Calculated properties

At the rVV10 level, HfSn₂Se₆ (space group R3̄) (under 2 GPa) shows a lowest optical phonon at the zone centre (negative if imaginary) of 26.96 cm⁻¹.
At the HSE06 hybrid DFT level, cubic titanium(IV) sulfide shows a lowest optical phonon at the zone centre (negative if imaginary) of -95.09 cm⁻¹.
At the HISS+SOC level, LiSrAs (space group P4/nmm) shows a lowest optical phonon at the zone centre (negative if imaginary) of 92.79 cm⁻¹.
At the PET-OMat-S (machine-learned potential) level, CdTa₃B₈ (space group P6/mmm) shows a lowest optical phonon at the zone centre (negative if imaginary) of -73.70 cm⁻¹.
According to DFT (PBEsol), Sc₂TaNbGe₂ (space group P4̄m2) has a lowest optical phonon at the zone centre (negative if imaginary) of 123.8 cm⁻¹.
According to HSE06 hybrid DFT, BaAu₂TiTe₄ (space group I222) has a lowest optical phonon at the zone centre (negative if imaginary) of 13.34 cm⁻¹.
According to HSE12s, MgPtPd₂ (space group P4/mmm) (under biaxial strain of +2% in the (001) plane) has a lowest optical phonon at the zone centre (negative if imaginary) of 109.8 cm⁻¹.
At the DFT (PBEsol) level, HfGaGe (space group Imma) shows a lowest optical phonon at the zone centre (negative if imaginary) of -78.43 cm⁻¹.